Task: estimate the revPBE+D3 result for Na2ZnSn2S6 in Fdd2.
Answer: unit-cell volume (Z = 8) 2140 Å³

Task: estimate the DFT (PBEsol) result for Ga-III.
Answer: unit cell volume 35.38 Å³ and number of atoms in the cell 2